Calculated properties

HSE06 run on Ni2AuZn, (100) slab, thickness t ≈ 8 Å (ordered-cell indices), Cu substitution at the outermost Au sites (remark: doubtful: the run may have ended in a false, metastable or unconverged electronic or spin state) finished: spin polarization near the Fermi level = -5.80 %
LDA+U run on EuSrSb2As2 (Pm) (remark: doubtful) finished: spin polarization near the Fermi level = 7.64 %